Simulation summary

According to r2SCAN, the MnCo₂Ga₃(001) surface (space group P4/mmm) (Ga-terminated, with Co, Ga and Co beneath) has an electron work function of 4.09 eV.